DFT results

| compound | symmetry | theory | remark | result |
|---|---|---|---|---|
| ilmenite-type ZnSnO$_3$ | - | GGA-PBE | - | unit cell volume (hexagonal axes, Z = 6) 356.0 Å³ |
| tetragonal PdPt$_3$ | I4/mmm, tetragonal | r²SCAN | - | unit cell volume 121.5 Å³; number of atoms in the cell 8 |
| Au4Cu3 | I4/mmm | PET-MAD-S 1.6 (machine-learned potential) | doubtful: it relaxed to a cell whose proportions differ from the given one's by over 8% | unit cell volume (Z = 2) 211.5 Å³ |
| tetragonal Mg$_2$ZnN$_2$ | P4$_2$/nmc, tetragonal | HSE | - | unit cell volume 122.2 Å³; number of atoms in the cell 10 |
| orthorhombic CaPdRuSiGe | C222$_1$, orthorhombic | rev-vdW-DF2 | - | unit cell volume (20 atoms) 356.8 Å³ |
| ZnO | P4/mmm | LDA | - | unit cell volume 26.25 Å³; number of atoms in the cell 2; volume per atom 13.12 Å³ |
| orthorhombic Ba$_2$CdO$_3$ | Pnma, orthorhombic | r2SCAN+rVV10 | - | unit cell volume 459.1 Å³; number of atoms in the cell 24 |
| cubic perovskite SrNbO$_3$ | - | rSCAN | - | unit cell volume (5 atoms) 65.61 Å³; volume per atom 13.12 Å³ |
| Ge-IV | - | LDA | - | unit cell volume 324.2 Å³; number of atoms in the cell 16 |
| orthorhombic In$_2$Te$_3$ | Imm2, orthorhombic | PBE+D3 | - | unit cell volume 352.4 Å³; number of atoms in the cell 10 |
| tetragonal Zr$_2$Ge | I4/mcm, tetragonal | MACE-MPA-0 (machine-learned potential) | - | unit cell volume (Z = 4) 241.8 Å³ |
| perovskite CaMnO$_3$ | Pnma, orthorhombic | r2SCANh | - | unit cell volume 203.2 Å³; number of atoms in the cell 20 |
| Li4NpZrN4 | P-3m1 | r²SCAN | - | unit cell volume 108.6 Å³; number of atoms in the cell 10; volume per atom 10.86 Å³ |
| Cs2LuAgBr6 | Fm-3m | HSE | - | unit cell volume (40 atoms) 1431 Å³ |
| orthorhombic Sc$_4$SnSe$_3$ | Cmmm, orthorhombic | HSE | - | unit cell volume (Z = 2) 343.8 Å³ |
| monoclinic ordered Sc$_{0.75}$In$_{0.25}$N | C2/c, monoclinic | PET-MAD-S 1.6+D3(BJ) (machine-learned potential) | - | unit cell volume (32 atoms) 368.2 Å³ |
| triclinic Sr$_4$Ni$_{11}$O$_{25}$ | P$\bar{1}$, triclinic | r2SCAN+rVV10 | - | unit cell volume 964.0 Å³; number of atoms in the cell 80; volume per atom 12.05 Å³ |
| pyrochlore Pb2Ta2O7 | Fd-3m | r2SCANh | - | unit cell volume (Z = 8) 1224 Å³; volume per atom 13.91 Å³ |
| tetragonal BaAu$_2$Al$_2$ | P4/nmm, tetragonal | GGA-PBEsol | - | unit cell volume (Z = 2) 220.3 Å³; volume per atom 22.03 Å³ |
| AgCuIn2Se2S2 | P1 | LDA | - | unit cell volume 186.8 Å³; number of atoms in the cell 8 |
| orthorhombic NbW$_3$ | Cmmm, orthorhombic | GGA-PBEsol | - | unit cell volume (Z = 2) 128.4 Å³ |
| SrAu5 | P6/mmm | MACE-MPA-0 (machine-learned potential) | - | unit cell volume 132.5 Å³; number of atoms in the cell 6 |
| orthorhombic KClO$_4$ | Cmcm, orthorhombic | r²SCAN | - | unit cell volume (24 atoms) 414.5 Å³; volume per atom 17.27 Å³ |
| monoclinic MnTi$_3$O$_7$ | P2$_1$/m, monoclinic | PBE+U | - | unit cell volume (Z = 2) 263.8 Å³; volume per atom 11.99 Å³ |
| triclinic C$_{14}$H$_4$F$_6$N$_4$ | P$\bar{1}$, triclinic | r2SCAN+D3(BJ)-ATM+SOC | - | unit cell volume (28 atoms) 304.4 Å³ |
| tetragonal Rh$_3$NiAl$_4$ | P4/mmm, tetragonal | HSE | - | unit cell volume 102.1 Å³; number of atoms in the cell 8 |
| tetragonal BeZn$_4$S$_5$ | I$\bar{4}$m2, tetragonal | PET-OMAD-S (machine-learned potential) | - | unit cell volume 362.9 Å³; number of atoms in the cell 20 |
| cubic Tl$_3$SbS$_4$ | I$\bar{4}$3m, cubic | AM05 | - | unit cell volume (16 atoms) 460.4 Å³ |
| cubic LaYCuZn | F$\bar{4}$3m, cubic | PET-OMat-S (machine-learned potential) | - | unit cell volume 381.6 Å³; number of atoms in the cell 16 |
| hexagonal Ni$_2$P | P$\bar{6}$2m, hexagonal | GGA-PBE | - | unit cell volume 101.0 Å³; number of formula units Z 3; volume per atom 11.22 Å³ |
| MgSnSeTe | P-6m2 | r2SCAN+rVV10 | - | unit cell volume 283.4 Å³; number of atoms in the cell 8 |
| NiPd2Zn | Fm-3m | r²SCAN | - | unit cell volume (Z = 4) 214.9 Å³ |